When RbCo2SbCl8 (space group R-3) is calculated with r2SCAN+U+rVV10, the volume is 26.4 A^3/atom. We ran r2SCAN+U on CoSnF6 (space group R-3, rhombohedral) (temperature: 600 K) and found that its cubic-to-harmonic force ratio in percent at classical thermal displacements is 27, its four-phonon percentage of the total scattering rate of heat-carrying phonons is 25 and its percentage contribution of tunneling to thermal conductivity is 19. When BaCuPd2F8 (space group P-1) is calculated with r²SCAN, the bulk modulus B is 50 GPa. When YbGaGe (space group P63/mmc) is calculated with r²SCAN, the magnitude of the Ge quadrupole coupling constant is 17.2 MHz and the highest nuclear quadrupole resonance frequency of germanium is 2.87 MHz. We ran r²SCAN on Ca2Pt7ZnP3 (space group I-4m2, tetragonal) and found that its interband imaginary permittivity ε″ at 0.5 eV is 30, its interband imaginary permittivity ε″ at 0.75 eV is 26, its interband imaginary permittivity ε″ at 1 eV is 41, its interband imaginary permittivity ε″ at 1.25 eV is 46, its interband imaginary permittivity ε″ at 1.5 eV is 39 and its interband imaginary permittivity ε″ at 2 eV is 20. When Cs2PdI2Br4 (space group I4/mmm, tetragonal) is calculated with r2SCAN+rVV10 (remark: without LO-TO splitting), the highest optical phonon frequency at Γ is 254 cm⁻¹. We ran r2SCAN+rVV10 with HSE06 band edges on P4/nmm ZrS(001) on Fm-3m CaS(100) (remark: this method failed a lab check: a barrier's change between two metals on one substrate) and found that its barrier height ΦBn is 1.20 eV and its barrier height ΦBp is 2.20 eV. When CaBeZn2O4 (space group I-42m, tetragonal) is calculated with r2SCAN+rVV10 (remark: doubtful: it relaxed to a cell whose proportions differ from the given one's by over 8%), the electron effective mass is 0.32 m_0.